Computed values

Within r2SCANh, monoclinic Sn8PtZn15O32 [C2/m] is found to have a magnetic moment of 0.00 μB per formula unit.
Within r2SCAN+rVV10, francisite (BiCu3O8Se2Cl) is found to have a magnetic moment of 3.0 μB per formula unit.